{"compound": "Ta3Zr2Fe2", "space_group": "C2/m", "system": "+2.4% biaxial strain in the (001) plane, other dimensions held", "method": "r²SCAN", "average DOS within approximately ±0.2 eV of the Fermi level [states/eV per atom]": 0.924, "strain energy [meV atom⁻¹]": 20.82, "direction-averaged in-plane stress σ_ip (positive for tension) [GPa]": 7.330}
{"compound": "C11H16N2O5S", "space_group": "P-1", "method": "r2SCAN+rVV10", "occupation n_2p per C atom": 2.8, "band center ε_2p − E_VBM of occupied C states [eV]": -4.88, "occupation n_1s per H atom": 0.6, "band center ε_1s − E_VBM of occupied H states [eV]": -5.40, "occupation n_2p per O atom": 4.6, "band center ε_2p − E_VBM of occupied O states [eV]": -3.34}
{"compound": "HfZr2Ga2", "space_group": "P4/mbm", "system": "(100) surface, 3.6 Å film", "method": "r2SCAN+SOC", "remark": "doubtful: it includes the strain energy of another functional's geometry", "surface energy per unit area [J/m²]": 2.25}
{"compound": "β-Ga2O3", "system": "Ca on the Ga site next to Zr on the Ga site", "method": "HSE", "binding energy E_b (> 0 is attractive) for Fermi level at the host's own trapped hole's level [eV]": 0.06, "binding energy E_b (> 0 is attractive) for E_F = E_v + E_g/2 [eV]": 0.55, "binding energy E_b (> 0 is attractive) for n-type limit, E_F = E_c [eV]": 0.55, "binding energy E_b (> 0 is attractive) for neutral defects [eV]": 3.97}
{"compound": "Pd12AgSn3", "space_group": "P4/mmm", "method": "r²SCAN", "small-sphere absorption in water over the 400–700 nm range [μm²/μm³]": 16, "small-sphere absorption in water over the 700–1350 nm range [μm²/μm³]": 3.5}
{"compound": "ScSbSe", "space_group": "P4/nmm", "method": "HSE", "theoretical E_g (with SOC) [eV]": 0.00}
{"compound": "MgCdTe2", "space_group": "P-4m2", "system": "Te interstitial", "method": "r2SCAN+rVV10 with HSE06 band edges", "E_ZPL (electron capture, initial charge +1) [eV]": 2.01, "reorganization energy for electron capture by the q = +1 defect [eV]": 0.26, "avg. phonon energy (e⁻ capture at q = +1) [meV]": 21, "lower bound on the Huang–Rhys factor S for electron capture in charge state +1": 12.5, "classical electron capture barrier for charge state +1 [eV]": 2.99, "photoluminescence peak energy for radiative recombination of a conduction-band electron with the defect in charge state +1 [eV]": 1.75}
{"compound": "Li2BaSi(011)", "space_group": "Pmmn", "system": "top layer LiBa, then Si", "method": "r²SCAN", "scalar surface stress ½ Tr f (positive if tensile) [N/m]": 0.5}
{"compound": "CsZnAs", "space_group": "C2/m", "method": "PET-MAD-S 1.6+D3(BJ) (machine-learned potential)", "remark": "without LO-TO splitting", "highest optical phonon frequency at Γ [cm-1]": 257}
{"compound": "Sr2Sb2O7", "space_group": "Imma", "method": "r²SCAN", "remark": "without LO-TO splitting", "highest optical phonon frequency at Γ [cm-1]": 776}
{"compound": "Na2CrHf2S6", "space_group": "C2/m", "method": "r²SCAN", "distance between the nearest chromium and sulfur atoms [Å]": 2.46, "distance between the nearest hafnium and sulfur atoms [Å]": 2.52, "distance between the nearest sodium and sulfur atoms [Å]": 2.85}
{"compound": "W3Cr5", "space_group": "P4/mmm", "system": "on the lattice of V3Cr5", "method": "WC", "average DOS within approximately ±0.2 eV of the Fermi level [states/eV per atom]": 0.589}